| formula | space group | functional | volume of the unit cell (hexagonal axes) [Å³] | number of formula units Z | volume per atom [Å³] |
|---|---|---|---|---|---|
| InGaSb₂ | R3̄m | PBE | 319.9 | 3 | 26.66 |